First-principles data

| Compound | experiment | Functional | Lowest optical phonon at the zone centre (negative if imaginary) [cm⁻¹] | Mean linear thermal expansion coefficient at 300 K [10⁻⁶/K] | Thermal expansion coefficient across the c axis at 300 K [10⁻⁶/K] | Thermal expansion coefficient along the c axis at 300 K [10⁻⁶/K] | Mean Grüneisen parameter at 300 K | Heat capacity at constant pressure at 300 K [J/(mol K)] |
|---|---|---|---|---|---|---|---|---|
| t-HfO2 | HfO2 (monoclinic, P21/c): linear thermal expansion coefficient = 6.45 10⁻⁶/K (298 to 1973 K); HfO2 (phase not stated): linear thermal expansion coefficient = 6.5 10⁻⁶/K (298 to 573 K, typical insulator ceramic), linear thermal expansion coefficient = 6.5 10⁻⁶/K (technical insulator ceramic), heat capacity = 60.25 J/(mol K) (298.15 K) | PET-OMAD-S (machine-learned potential) | 87.48 | 11.15 | 9.321 | 14.81 | 2.011 | 58.62 |